Simulation summary

1. monoclinic As3Se4 (C2/m, no. 12): r2SCAN+rVV10, from the Fermi surface average unscreened plasma frequency 3.09 eV
2. cubic NpAl3 intermetallic (Pm-3m, no. 221): r2SCAN, from the Fermi surface average unscreened plasma frequency 3.63 eV
3. orthorhombic Lu2Co3Ga9 intermetallic (Cmcm, no. 63): r2SCAN, from the Fermi surface average unscreened plasma frequency 3.02 eV
4. KPbO3 (Pm-3m): r2SCAN+rVV10, from the Fermi surface average unscreened plasma frequency 2.74 eV
5. rhombohedral Lu2Co3Al intermetallic (R-3m, no. 166): r2SCAN, from the Fermi surface average unscreened plasma frequency 3.89 eV
6. tetragonal scandium hafnium nitride Sc3HfN4 (I4/mmm, no. 139): r2SCAN, from the Fermi surface average unscreened plasma frequency 5.10 eV
7. monoclinic Pb2P3O10 (Cm, no. 8): r2SCAN, from the Fermi surface average unscreened plasma frequency 1.45 eV
8. trigonal GeSb2 (P-3m1, no. 164): r2SCAN+rVV10, from the Fermi surface average unscreened plasma frequency 6.40 eV
9. C11b molybdenum disilicide: r2SCAN, from the Fermi surface average unscreened plasma frequency 2.32 eV
10. Li2SrAg2 (I4/mmm): r2SCAN, from the Fermi surface average unscreened plasma frequency 5.10 eV
11. rhombohedral ordered SnSb0.2As0.8 (R-3m, no. 166): r2SCAN, from the Fermi surface average unscreened plasma frequency 7.19 eV
12. orthorhombic ruthenium silicide Ru2Si (Pnma, no. 62): r2SCAN, from the Fermi surface average unscreened plasma frequency 3.62 eV